Computed values

We ran rigid-ion Morse (force field) on CoNiO₆Ti₂ (space group R3, rhombohedral) and found that its cell volume (hexagonal axes) is 314.8 Å³ and its number of atoms in the cell is 30.
We ran r2SCAN on Mg₅S₂Se₃ (space group R-3m, rhombohedral) and found that its unit-cell volume (hexagonal axes) is 579.3 Å³, its number of formula units Z is 3 and its volume per atom is 19.31 Å³.
When ordered In₀.₅Al₀.₅N (space group P3m1, trigonal) is calculated with SevenNet-l3i5 (machine-learned potential), the unit cell volume (4 atoms) is 53.19 Å³ and the volume per atom is 13.30 Å³.
We ran PBEsol on MgO₆Sc₂Si (space group R-3, rhombohedral) and found that its unit cell volume (hexagonal axes, 30 atoms) is 295.4 Å³.
We ran vdW-DF on MgNTi₃ (space group Pm-3m, cubic) and found that its cell volume (5 atoms) is 76.20 Å³.
When Nb4C3 (space group C2/m) is calculated with HSE06, the conventional cell volume (14 atoms) is 172.8 Å³ and the volume per atom is 12.34 Å³.
When Al₃As₅Ga₃N (space group Pmm2, orthorhombic) is calculated with GFN1-xTB (tight binding), the volume of the conventional unit cell is 248.4 Å³ and the number of formula units Z is 1.
When ZnSnF6 (space group R-3) is calculated with PET-MAD-S 1.6 (machine-learned potential), the unit cell volume (hexagonal axes) is 316.0 Å³ and the number of atoms in the cell is 24.
We ran PBEsol on Cu₃Ge (space group P-6m2, hexagonal) and found that its unit-cell volume (4 atoms) is 51.07 Å³.
We ran r²SCAN+rVV10 on La₆SbSe₅ (space group C2/m, monoclinic) and found that its conventional cell volume is 701.0 Å³ and its number of atoms in the cell is 24.
When AgS₄TaTl₂ (space group C2/c, monoclinic) is calculated with r²SCAN+rVV10, the cell volume is 855.4 Å³ and the number of atoms in the cell is 32.
When As₂Ga₃P (space group Imm2, orthorhombic) is calculated with PBEsol, the volume of the conventional unit cell is 261.1 Å³ and the number of formula units Z is 2.